First-principles data

compound & space group & method & result \\
\hline
titanium trialuminide (TiAl₃) & Pmm2 & MACE-MPA-0 (machine-learned potential) & conventional cell volume (4 atoms) 64.47 Å³ \\
SnHgSeTe & Pmm2 & rSCAN & unit-cell volume (Z = 1) 116.9 Å³ \\
HfCr₅Ga₂ & P-4m2 & r2SCAN & unit cell volume 105.3 Å³; number of formula units Z 1 \\
InAl2P3 & C2/m & GFN1-xTB (tight binding) & cell volume V 571.3 Å³; number of atoms in the cell 24 \\
NaCrTe₂ & P-3m1 & PBEsol & volume of the conventional unit cell (4 atoms) 101.5 Å³; volume per atom 25.38 Å³ \\
ScZr2AgCu2Al3 & Amm2 & PET-OMAD-S (machine-learned potential) & unit cell volume 305.5 Å³; number of atoms in the cell 18 \\
Y2Mn3Si & R-3m & r2SCAN & unit cell volume (hexagonal axes, 18 atoms) 344.0 Å³ \\
SbTeS & C2/m & PBEsol & conventional cell volume (12 atoms) 363.7 Å³; volume per atom 30.31 Å³ \\